[LDA] CaTlInBrCl3 [No. 8] (remark: doubtful: it relaxed to a cell whose proportions differ from the given one's by over 8%): unit cell volume (Z = 2) = 379.9 Å³
[r2SCANh] Mg32Si15B [No. 229]: unit cell volume = 1997 Å³, number of formula units Z = 2
[r2SCANh] lithium thallium oxide Li3TlO2 [No. 129]: unit cell volume = 137.4 Å³, number of atoms in the cell = 12
[r2SCAN+U] uranium plutonium chloride UPuCl6 [No. 148]: unit cell volume (hexagonal axes, 24 atoms) = 754.8 Å³
[r²SCAN] Ba2ZrNbO6 [P-6m2]: unit cell volume (20 atoms) = 303.8 Å³
[r²SCAN] intermetallic Ti2Nb3Mo4 [No. 164]: unit cell volume = 148.0 Å³, number of formula units Z = 1, volume per atom = 16.45 Å³
[HSE] rubidium gold fluoride Rb2AuF [No. 63]: unit cell volume (16 atoms) = 504.5 Å³
[rev-vdW-DF2] Ca2HfZrSb3P [No. 6]: unit cell volume = 209.4 Å³, number of formula units Z = 1
[PET-OMAD-S (machine-learned potential)] Ta10PdPt [C2/m]: unit cell volume = 410.3 Å³, number of formula units Z = 2
[r²SCAN] NaBa2ReO6 [Fm-3m]: unit cell volume = 571.2 Å³, number of atoms in the cell = 40
[GGA-PBEsol] chromium ruthenium silicide CrRu5Si4 [No. 123] (remark: not the ground state): unit cell volume (Z = 1) = 124.0 Å³, volume per atom = 12.40 Å³
[r2SCAN+rVV10] RbMo2SbO8 [No. 15]: unit cell volume (48 atoms) = 655.7 Å³